crystal & symmetry & functional & result \\
\hline
MoCdF$_6$ & R-3 & r2SCAN+U & m$_e$*[001] 15 m₀ \\
TmTlTe$_2$ & R-3m & r2SCAN+rVV10 & effective mass of conduction electrons within the a–b plane 0.36 m₀; m$_e$*[001] 2.9 m₀ \\
TlNa$_6$F$_{12}$ & R-3 & r²SCAN & effective mass of conduction electrons within the a–b plane 3.8 m₀; m$_e$*[001] 3.3 m₀ \\
ReCl3 & R-3m & r2SCAN+rVV10 & effective mass of conduction electrons within the a–b plane 47 m₀; m$_e$*[001] 24 m₀ \\
ZrAs$_8$O$_{18}$ & C2/c & r²SCAN & electron m* (∥ b) 0.76 m₀; m$_e$*[001] 4.6 m₀; electron effective mass perpendicular to the bc plane 29 m₀ \\
WFe$_2$Ba$_3$O$_9$ & P6$_3$mc & r2SCAN+U & effective mass of conduction electrons within the a–b plane 3.2 m₀; m$_e$*[001] 39 m₀ \\
Sr3Ga3Ge2NbO14 & P321 & r²SCAN & effective mass of conduction electrons within the a–b plane 1.9 m₀; m$_e$*[001] 0.47 m₀ \\
C$_8$H$_{24}$As$_6$BiN$_2$RbS$_{12}$ & R-3 & r2SCAN+rVV10 & effective mass of conduction electrons within the a–b plane 0.49 m₀; m$_e$*[001] 4.3 m₀ \\
Ti$_2$MgSi$_4$O$_{12}$ & P1 & r2SCAN+U & electron m* (∥ b) 12 m₀ \\
C$_{12}$H$_8$CoCuN$_8$O$_4$ & C2/c & r2SCAN+rVV10 & effective mass m$_n$* for electrons 7° away from the c axis 9.7 m₀ \\
CaMnSe2 & R-3m & r²SCAN & effective mass of conduction electrons within the a–b plane 0.72 m₀; m$_e$*[001] 0.68 m₀ \\
Er$_2$H$_2$IBr$_3$ & P3m1 & r2SCAN+rVV10 & effective mass of conduction electrons within the a–b plane 1.2 m₀; m$_e$*[001] 0.70 m₀ \\